DFT results

BaTiF6 (space group R-3m), F vacancy by r2SCAN with HSE06 band edges → (+/0) donor level above the valence band 5.61 eV, (+/0) donor level below the conduction band 1.11 eV
Ba3Cu2Cd2Sb4 (space group P-3m1) by r2SCAN+rVV10 → average atomic basin volume of barium from Bader analysis 28.2 Å³, average atomic basin volume of copper from Bader analysis 21.1 Å³, average atomic basin volume of cadmium from Bader analysis 24.1 Å³, average atomic basin volume of antimony from Bader analysis 39.2 Å³
monoclinic Ac2DyTl3Te6 (space group No. 12) by r2SCAN+rVV10 → electron density-of-states effective mass 2.0 m_0, effective density of states in the conduction band at 300 K 7.4e+19 cm^-3, energy distance from the lowest conduction band to the next 0.17 eV, effective hole mass 0.28 m_0, hole DOS effective mass 0.26 m_0, VB effective density of states at 300 K 3.4e+18 cm^-3
hexagonal GaBeTi (space group No. 194) by DFT-r2SCAN → volume per atom 13.2 Å^3/atom
tetragonal InAg2SrSe4 (space group No. 121) by r2SCAN+rVV10 → minimum In–Se interatomic distance 2.60 angstrom, minimum Ag–Se interatomic distance 2.63 angstrom, minimum Sr–Se interatomic distance 3.17 angstrom
monoclinic Bi4Pt3Rh (space group No. 10) by DFT-r2SCAN → enthalpy of formation -0.25 eV atom⁻¹
trigonal Cr2RbCs3Br9 (space group No. 164) by r2SCAN+U+rVV10 → volume per atom 34.6 Å^3/atom
trigonal Ga4Cu2AgIr (space group No. 156) by SCAN → near-Fermi-level density of states (DOS, window half-width ≈ 0.2 eV) 0.215 states/eV per atom
monoclinic MnCdH2Cl8 (space group No. 12) by r2SCAN+U+rVV10 → effective mass of electrons 4.00 m_0
FeAlTeO6 (space group P-31c), at 600 K by r2SCAN+U → lattice contribution to the thermal conductivity parallel to a 5.8 W m-1 K-1, lattice thermal conductivity κl in the b direction 5.8 W m-1 K-1, lattice thermal conductivity along the c axis 5.3 W m-1 K-1
KZn4SbO7 (space group P63mc) by DFT-HSE06 → calculated lowest direct bandgap 2.88 eV, calculated band gap with SOC 2.88 eV, calculated minimum direct band gap with spin-orbit coupling 2.89 eV
rhombohedral Ir2Ba3O9 (space group No. 167), 600 K by DFT-r2SCAN → lattice thermal conductivity (kL) 1.1 W m-1 K-1, lattice thermal conductivity κl in the absence of isotopic disorder 1.1 W m-1 K-1, phonon thermal conductivity for a grain size of 100 nm 1.0 W m-1 K-1, lattice thermal diffusivity 0.42 mm²/s, CV/V 2.67 MJ/(m³ K), anharmonic linewidth/frequency (heat-capacity-weighted, %) 4.4